Calculated properties

When Ba2O5Y2 (P21/c) is calculated with SevenNet-l3i5 (machine-learned potential) (remark: doubtful: the cell's symmetry or starting geometry may have kept it from a lower structure), the unit cell volume is 463.3 Å³ and the number of atoms in the cell is 18.